Calculated properties

MACE-MPA-0 (machine-learned potential) gives orthorhombic Pb<sub>4</sub>SSe<sub>4</sub>TeZn<sub>2</sub> (space group Amm2) a unit cell volume (24 atoms) of 701.0 Å³.
LAK gives tetragonal HfO<sub>6</sub>Pb<sub>2</sub>Sn (space group P4mm) a unit cell volume (10 atoms) of 141.9 Å³.
r2SCAN gives hexagonal CaS (space group P6<sub>3</sub>/mmc) a unit cell volume (Z = 2) of 93.36 Å³.
r2SCAN+rVV10 gives tetragonal CaCdCs<sub>2</sub>P<sub>2</sub> (space group P-4m2) a unit cell volume (Z = 1) of 185.9 Å³.